| Compound | Symmetry | Theory | Result |
|---|---|---|---|
| rhombohedral Pd2Sn4Sb | R-3m, no. 166 | DFT (r2SCAN) | energy above the ground-state hull 77 meV per atom; cohesive energy per atom 3.62 eV/atom; DOS at EF 0.48 per eV per atom; Sommerfeld constant without mass enhancement 7.98 mJ/(mol K²); crystal density 7.96 g/cm3; SOC-corrected formation energy -0.211 eV/atom |
| hexagonal CaCuSi | P63/mmc, no. 194 | DFT (r2SCAN) | energy above the ground-state hull 12 meV per atom; cohesive energy per atom 3.97 eV/atom; DOS at EF 0.62 per eV per atom; Sommerfeld constant without mass enhancement 4.38 mJ/(mol K²); crystal density 3.63 g/cm3 |
| orthorhombic BaAuBi3 | Pmn21, no. 31 | r2SCAN+rVV10 | energy above the ground-state hull 98 meV per atom; cohesive energy per atom 3.19 eV/atom; DOS at EF 0.41 per eV per atom; Sommerfeld constant without mass enhancement 4.85 mJ/(mol K²); crystal density 9.88 g/cm3; SOC-corrected formation energy -0.451 eV/atom |
| monoclinic Sc6PdP2Se3 | C2/m, no. 12 | DFT (r2SCAN) | energy above the ground-state hull 77 meV per atom; cohesive energy per atom 5.17 eV/atom; DOS at EF 0.51 per eV per atom; Sommerfeld constant without mass enhancement 14.4 mJ/(mol K²); crystal density 4.71 g/cm3 |
| monoclinic Pd6AgAu3Sn2 | Cm, no. 8 | PBEsol+DMFT | Sommerfeld constant 8.03 mJ/(mol K²) |
| monoclinic LaCeI4 | P2/m, no. 10 | r2SCAN+rVV10 | energy above the ground-state hull 66 meV per atom; cohesive energy per atom 3.94 eV/atom; DOS at EF 0.66 per eV per atom; Sommerfeld constant without mass enhancement 9.36 mJ/(mol K²); crystal density 5.47 g/cm3; SOC-corrected formation energy -1.522 eV/atom |
| tetragonal LaMg5Ag4 | P4/mmm, no. 123 | DFT (r2SCAN) | energy above the ground-state hull 44 meV per atom; cohesive energy per atom 2.58 eV/atom; DOS at EF 0.49 per eV per atom; Sommerfeld constant without mass enhancement 11.6 mJ/(mol K²); crystal density 5.63 g/cm3 |
| tetragonal YRu2Si2 | I4/mmm, no. 139 | DFT (r2SCAN) | constant-volume heat capacity at 50 K 21.5 J/(mol K); constant-volume heat capacity at 100 K 57.5 J/(mol K); constant-volume heat capacity at 200 K 95.5 J/(mol K); constant-volume heat capacity at 298 K 109.5 J/(mol K); constant-volume heat capacity at 600 K 120.5 J/(mol K); constant-volume heat capacity at 1000 K 123.0 J/(mol K) |
| Sr2Sn2AsP | P4mm | r2SCAN+rVV10 | energy above the ground-state hull 3 meV per atom; cohesive energy per atom 3.80 eV/atom; DOS at EF 0.28 per eV per atom; Sommerfeld constant without mass enhancement 3.96 mJ/(mol K²); crystal density 4.95 g/cm3; SOC-corrected formation energy -0.896 eV/atom |
| cubic Rb3Hg4F12 | Im-3, no. 204 | DFT (r2SCAN) | energy above the ground-state hull 2 meV per atom; cohesive energy per atom 2.77 eV/atom; DOS at EF 0.27 per eV per atom; Sommerfeld constant without mass enhancement 12.3 mJ/(mol K²); crystal density 5.99 g/cm3; SOC-corrected formation energy -1.999 eV/atom |
| cubic AuSbAs | P213, no. 198 | DFT (r2SCAN) | energy above the ground-state hull 27 meV per atom; cohesive energy per atom 2.97 eV/atom; DOS at EF 0.47 per eV per atom; Sommerfeld constant without mass enhancement 3.33 mJ/(mol K²); crystal density 9.55 g/cm3; SOC-corrected formation energy -0.039 eV/atom |
| tetragonal ZrNi2ZnAl4 | I4/mmm, no. 139 | DFT (r2SCAN) | energy above the ground-state hull 35 meV per atom; cohesive energy per atom 4.42 eV/atom; DOS at EF 0.40 per eV per atom; Sommerfeld constant without mass enhancement 7.60 mJ/(mol K²); crystal density 5.51 g/cm3 |